At the PW91 level, W3Rb [Fm-3m, no. 225] (remark: doubtful: the cell and its end members may not have kept one structure) shows a mixing enthalpy (reference states: Rb and W, both in space group Im-3m) of 1988 meV atom⁻¹.